First-principles data

C14H8N2O2 (space group P21/c); r2SCAN+rVV10; formation energy relative to the convex hull: 266 meV per atom; cohesive energy: 5.53 eV/atom; density ρ: 1.55 g cm⁻³
La3Ta2N5Se2 (space group I4/mmm); r²SCAN; formation energy relative to the convex hull: 0.0 meV per atom; cohesive energy: 6.54 eV/atom; density ρ: 8.22 g cm⁻³; formation energy with SOC: -1.813 eV/atom
C₁₅H₁₃N₃ (space group P2₁); r2SCAN+rVV10; formation energy relative to the convex hull: 213 meV per atom; cohesive energy: 5.14 eV/atom; density ρ: 1.35 g cm⁻³
As2 Mn1 O4 (space group P4₂/mbc); r2SCAN+U; formation energy relative to the convex hull: 18 meV per atom; density ρ: 4.20 g cm⁻³